DFT results

Q: What does r2SCAN+rVV10 give for Au<sub>2</sub>Ba<sub>8</sub>Rh [C2/m, #12]?
A: The cell volume V (Z = 2) is 1085 Å³.

Q: What does DFT (r2SCAN) give for ilmenite-type LiNbO3 [R-3]?
A: The conventional cell volume (hexagonal axes, 30 atoms) is 334.2 Å³.

Task: estimate the rSCAN result for GeO<sub>4</sub>Ti [Cmmm, #65].
Answer: cell volume V 119.2 Å³ and number of formula units Z 2

Task: estimate the r2SCAN+U+rVV10 result for delafossite CuO<sub>2</sub>Rh.
Answer: unit cell volume (hexagonal axes) 139.3 Å³, number of formula units Z 3 and volume per atom 11.61 Å³

Q: What does DFT-PBE give for C<sub>2</sub>Ge<sub>3</sub>Sn<sub>5</sub> [I-4m2, #119]?
A: The cell volume is 489.1 Å³, the number of formula units Z is 2 and the volume per atom is 24.46 Å³.

Q: What does vdW-DF-C09 give for Sr2HfZrN4 [C2/m]?
A: The cell volume V is 227.2 Å³ and the number of atoms in the cell is 16.

Q: What does r2SCAN+rVV10 give for AcAlN2 [P3121]?
A: The unit-cell volume is 186.6 Å³ and the number of formula units Z is 3.

Q: What does DFT (r2SCAN) give for AgErGe [P-62m, #189]?
A: The volume of the unit cell (Z = 3) is 180.5 Å³ and the volume per atom is 20.06 Å³.

Q: What does DFT-PBE give for CaO<sub>4</sub>Rh<sub>2</sub> [Fd-3m, #227]?
A: The unit-cell volume (56 atoms) is 715.7 Å³ and the volume per atom is 12.78 Å³.

Q: What does DFT-PBE give for Al<sub>2</sub>C<sub>4</sub>Ta<sub>3</sub>Ti<sub>3</sub> [P3m1, #156]?
A: The unit-cell volume (12 atoms) is 156.0 Å³.

Task: estimate the DFT-PBEsol result for AgLuS<sub>2</sub> [R-3m, #166].
Answer: cell volume (hexagonal axes, Z = 3) 236.8 Å³ and volume per atom 19.73 Å³

Q: What does DFT (r2SCAN) give for Cu<sub>2</sub>Nb [P6/mmm, #191]?
A: The conventional cell volume (Z = 1) is 40.50 Å³.